Calculations on orthorhombic ScGdO3 with PBEsol yield a conventional cell volume of 245.9 Å³ and a number of formula units Z of 4.
Calculations on PtLaP (P63/mmc, No. 194) with PBE yield a conventional cell volume of 128.2 Å³ and a number of formula units Z of 2.
Calculations on Ag3YOIBr3 (P4/nmm, No. 129) with r2SCAN yield a unit cell volume of 436.7 Å³ and a number of formula units Z of 2.
Calculations on Al2InN2P (Cm, No. 8) with HSE12s yield a conventional cell volume (12 atoms) of 180.3 Å³.
Calculations on Nb5ZrC6 (P4/mmm, No. 123) with PET-MAD-S 1.6 (machine-learned potential) yield a unit cell volume (Z = 1) of 139.2 Å³ and a volume per atom of 11.60 Å³.
Calculations on BeRb2Cs2P2 (R-3m, No. 166) with PBEsol yield a unit-cell volume (hexagonal axes, 21 atoms) of 777.1 Å³ and a volume per atom of 37.01 Å³.
With SCAN, we obtain for BiZrLaO6 (P312, No. 149) a cell volume V (Z = 1) of 137.0 Å³ and a volume per atom of 15.22 Å³.
Calculations on Sb2Se3S (Cm, No. 8) with r²SCAN+D3(BJ) yield a unit cell volume of 639.0 Å³, a number of formula units Z of 4 and a volume per atom of 26.62 Å³.
With MACE-MPA-0+D3(BJ) (machine-learned potential), we obtain for ZnMg4O5 (C2/m, No. 12) a volume of the conventional unit cell (20 atoms) of 188.8 Å³.
Calculations on SnRhS (P21/c, No. 14) with PBEsol yield a unit-cell volume (12 atoms) of 219.7 Å³ and a volume per atom of 18.31 Å³.
With PBEsol, we obtain for Cu6MnTiSc4 (P-3m1, No. 164) a unit-cell volume (12 atoms) of 180.6 Å³.
With r2SCAN, we obtain for cubic Laves phase Zn2Mg a unit cell volume of 385.0 Å³ and a number of formula units Z of 8.
Calculations on ZnMo2Ti3 (P4/mmm, No. 123) with PET-OMat-S (machine-learned potential) yield a unit cell volume (6 atoms) of 95.64 Å³.
Calculations on In4Al3As2P5 (R3m) with r2SCAN yield a cell volume (hexagonal axes, Z = 3) of 1014 Å³ and a volume per atom of 24.15 Å³.
Calculations on Pb2TiSnO6 (I4mm) with HSE06 yield a unit cell volume (20 atoms) of 258.6 Å³.
With r²SCAN+D4, we obtain for Ge2Sb4Se3 (P-3m1, No. 164) a cell volume (Z = 1) of 256.0 Å³ and a volume per atom of 28.44 Å³.
Calculations on Ta2Ca4O9 (P-3c1, No. 165) with r2SCAN yield a volume of the unit cell (Z = 2) of 403.5 Å³.
Calculations on ZnBeGe2As4 (I-42m, No. 121) with PET-MAD-S 1.6 (machine-learned potential) yield a conventional cell volume of 339.6 Å³, a number of formula units Z of 2 and a volume per atom of 21.23 Å³.
With MACE-MPA-0 (machine-learned potential), we obtain for PdIrTi2Si4 (Pm, No. 6) a volume of the unit cell (8 atoms) of 113.5 Å³ and a volume per atom of 14.18 Å³.
Calculations on CdAu7 (P-6m2, No. 187) with r2SCAN yield a unit cell volume (Z = 1) of 142.2 Å³.
With r2SCAN, we obtain for Mo5Cr11 (Pm) a cell volume V of 221.0 Å³ and a number of formula units Z of 1.
With r²SCAN+rVV10, we obtain for CdHg2Se2I2 (P-4m2, No. 115) a volume of the conventional unit cell (7 atoms) of 236.1 Å³ and a volume per atom of 33.73 Å³.
Calculations on CSi5 (I-4m2) with GFN1-xTB (tight binding) yield a conventional cell volume of 214.4 Å³ and a number of atoms in the cell of 12.
With PBEsol, we obtain for Al9HfTa2 (Fmmm, No. 69) a volume of the unit cell (Z = 4) of 767.5 Å³.
With optB86b-vdW, we obtain for HgI2 (P63/mmc) a cell volume (Z = 2) of 214.7 Å³.
With MACE-MPA-0 (machine-learned potential), we obtain for AuAg2RbS2 (C2/c, No. 15) a volume of the unit cell of 741.4 Å³ and a number of atoms in the cell of 24.
With r²SCAN+rVV10, we obtain for C10H9ClN2O4 (P21) a unit cell volume of 507.0 Å³ and a number of atoms in the cell of 52.
With PBEsol, we obtain for Pt4GeSi (P4/mmm, No. 123) a unit cell volume of 95.28 Å³ and a number of formula units Z of 1.
With HSE06, we obtain for CsRbSF6 (P3m1) a cell volume V of 162.9 Å³, a number of formula units Z of 1 and a volume per atom of 18.10 Å³.
With PET-OMAD-S (machine-learned potential), we obtain for cubic SnMg2 a unit cell volume (12 atoms) of 305.9 Å³.
With LDA, we obtain for Al2Ag2MgBa (P-3m1, No. 164) a unit cell volume (Z = 1) of 135.6 Å³ and a volume per atom of 22.60 Å³.
With r²SCAN+rVV10, we obtain for Ca2IBr3 (R-3m) a unit cell volume (hexagonal axes) of 1247 Å³, a number of formula units Z of 6 and a volume per atom of 34.65 Å³.